First-principles data

Cs2Sr2Cl3I3 in P-4m2 / DFT (PBEsol) / conventional cell volume (10 atoms): 427.9 Å³
ordered Rb0.25Li1.75O in P-43m / HSE06 hybrid DFT / conventional cell volume (12 atoms): 126.4 Å³